DFT results

| compound | symmetry | system | functional | remark | result | measured |
|---|---|---|---|---|---|---|
| ZrPt6Sn | P4/mmm | - | r2SCAN | metallic, and in good metals electrons carry most of the heat | B/G 2.83; v_l 4.35 km s⁻¹; speed of sound (transverse waves) 2.13 km s⁻¹; mean sound velocity v_m 2.39 km s⁻¹; Debye temperature 281 K; minimal lattice thermal conductivity (k_min) 0.75 W m-1 K-1 | - |
| LaCuSi | P4/nmm | - | HSE06 | - | theoretical band gap 0.0 eV | - |
| Bi3VO7 | P-1 | - | evGW0 | - | theoretical band gap 4.7 eV | - |
| Np2Mo3Si4 | P21/c | - | r2SCAN | - | neptunium 6d occupation number per atom 2.8; centroid of the occupied Np 6d PDOS (E_F = 0) -3.25 eV; neptunium 5f occupation number per atom 4.0; centroid of the occupied Np 5f PDOS (E_F = 0) -0.93 eV; molybdenum 4d occupation number per atom 5.3; centroid of the occupied Mo 4d PDOS (E_F = 0) -2.50 eV | - |
| ZrNbAl4 | F-43m | +0.5% isotropic strain within the (001) plane | PBEsol | - | volume per atom 17 Å³/atom | - |
| Ti6P2O | C2/m | - | WC | - | theoretical band gap 0.0 eV | - |
| Mg4IrRh3 | R-3m | neutral Ir-on-Mg antisite defect (next to 3 Ir and 5 Rh), 32 atoms per supercell | MS0 | - | density of states within about 0.4 eV of the Fermi energy 0.623 states/eV per atom | - |
| Na2TiWO6 | P4mm | - | HSE06 | - | theoretical smallest direct gap 2.96 eV; theoretical band gap with SOC 2.94 eV; theoretical smallest direct gap including spin–orbit coupling (SOC) 2.95 eV | - |
| Nb8Mn | I4/mmm | - | r2SCAN | - | μ_Mn 3.16 μ_B | - |
| SrWON2 | P1 | S on N's site, site 1a at 0.26 0.71 0.74 | r2SCAN with HSE06 band edges | further charges may be stable | transition level ε(-1/+1) measured from the VBM 1.21 eV; transition level ε(-1/+1) measured down from the CBM 0.20 eV | - |
| Mg2PbSiAs4 | I-4 | - | CAM-B3LYP | - | C33 82.53 GPa; C44 43.35 GPa; Poisson's ratio (Voigt–Reuss–Hill average) 0.269; polycrystalline longitudinal sound velocity 4.659 km s⁻¹; isotropic aggregate V_S 2.620 km s⁻¹; θ_D from elastic constants 292.9 K | - |
| C10H14B2CdCl4N2O4 | P-1 | substitutional F impurity at the O site, Wyckoff position 2i (0.2, 0.2, 0.5), chemical potentials set by the decomposition products | r2SCAN+rVV10 with HSE06 band edges | further charges may be stable | defect formation energy ΔH_D,q (q = +1, E_F = E_V) -1.06 eV | - |
| cubic Au(111) on cubic ZrO2(110), lattice match 2 | - | - | r2SCAN+rVV10 with HSE06 band edges | this method failed a lab check: a barrier's change between two metals on one substrate | electron Schottky barrier 2.47 eV; hole Schottky barrier 2.52 eV | Au on ZrO2: Schottky barrier for electrons 3.5 eV (ALD film on (100) Si, internal photoemission) |
| orthorhombic silicon diphosphide | Pbam | substitutional S impurity at the P site, Wyckoff position 4h (0.04, 0.88, 0.5), at the chemical potential limit most favourable to the defect | r2SCAN+rVV10 with HSE06 band edges | - | defect formation energy ΔH_D,q (q = +1, E_F = E_V) -0.04 eV; defect formation energy ΔH_D,q (q = 0, E_F = E_V) 1.79 eV | - |
| Cs2CeCl4F2 | C2/m | - | r2SCAN+rVV10 | - | cesium 5p occupation number per atom 6.0; normalized first moment of the occupied Cs 5p projected density of states about the VBM -5.49 eV; cerium 5d occupation number per atom 1.4; normalized first moment of the occupied Ce 5d projected density of states about the VBM -2.14 eV; cerium 4f occupation number per atom 0.9; normalized first moment of the occupied Ce 4f projected density of states about the VBM -1.21 eV | - |
| Y2Cu | Pnma | - | r2SCAN | - | density of states at the Fermi energy 0.80 per eV per atom | - |
| RbBaSiO3(OH) | P21 | - | HSE06 | - | theoretical band gap 5.6 eV | - |
| SrMnIrP2 | I-4m2 | - | r2SCAN | - | incompressibility 76 GPa | - |
| Cd2B2O5 | P-1 | interstitial Cd, in the growth that favours it most | r2SCAN with HSE06 band edges | further charges may be stable | formation energy for E_F in the middle of the band gap 1.26 eV | - |
| AuIn2Ga | R3m | - | r2SCAN | - | D(E_F) with spin-orbit interaction 0.34 per eV per atom | - |
| Cr2Pd8Si | Immm | - | r2SCAN | - | Cr 3d partial density of states at the Fermi level per eV per Cr atom 1.50; Pd 4d partial density of states at the Fermi level per eV per Pd atom 0.40; Si 3p partial density of states at the Fermi level per eV per Si atom 0.20 | - |
| SnGe7Te8 | R3m | substitutional Sb impurity at the Sn site | r2SCAN+rVV10 with HSE06 band edges | further charges may be stable | no. of unpaired e⁻ (charge +1) 0.00; no. of unpaired e⁻ (charge 0) 1 | - |
| Nb3I7Cl | P3m1 | - | r2SCAN+rVV10 | - | volume per atom 31 Å³/atom | - |
| LiCa2IO6 | R-3 | - | r2SCAN | - | energy above the convex hull 22 meV atom⁻¹; cohesive energy (E_coh) 4.40 eV atom⁻¹; ρ 4.43 g/cc; heat of formation with spin-orbit effects included -1.986 eV atom⁻¹ | - |
| Li2La2Ti3O10 | I4/mmm | - | r2SCAN | - | hole effective mass in the ab plane 2.0 mₑ; hole effective mass along c 13 mₑ | - |
| SrS | - | S migration by the vacancy mechanism, rock-salt, charge +2 | CCSD(T) embedded in RPA+ | not checked against measurements | E_mig for a single NN jump of 4.27 Å 1.89 eV | - |
| amorphous Al2SiO5 | - | electrons trapped by the film itself, site-to-site average | r2SCAN | the same calculation in HSE06 failed its lab check; a learned potential made the glass | transition level ε(-1/0) measured from the VBM 4.79 eV; transition level ε(-2/-1) measured from the VBM 4.09 eV; transition level ε(-2/0) measured from the VBM 4.44 eV | - |
| β-Ga2O3/β-AlIn0.5Ga0.5O3 heterostructure, strained to β-AlIn0.5Ga0.5O3 (001) | - | - | a dielectric-dependent hybrid+SOC | this method failed a lab check: barrier for holes | ΔE_v (first layer relative to the second layer) 0.0216 eV | - |
| Nb2Cu2GeSi | P4mm | - | r2SCAN | - | 400–700 nm absorption cross section per volume of a sphere in water in the small-particle limit 12 μm²/μm³; 700–1350 nm absorption cross section per volume of a sphere in water in the small-particle limit 4.5 μm²/μm³ | - |
| K2FeP2O7 | P-421m | - | r2SCAN+U | - | K RMS displacement per axis at 298 K 0.128 angstrom; Fe RMS displacement per axis at 298 K 0.105 angstrom; P RMS displacement per axis at 298 K 0.091 angstrom; O RMS displacement per axis at 298 K 0.126 angstrom | - |
| barium manganese fluoride | Cmc21 | - | PBEsol+U | - | high-frequency dielectric constant 2.49; ionic permittivity 9.11; index of refraction (n) 1.58; double refraction 0.038; reflectance in the transparent region below the gap 0.050; electronic polarizability volume 7.54 Å³ per formula unit | refractive index 1.505 (at 589 nm, greatest principal value) |
| Li3Mg2SbS6 | C2/m | - | r2SCAN | - | volume per atom 18 Å³/atom | - |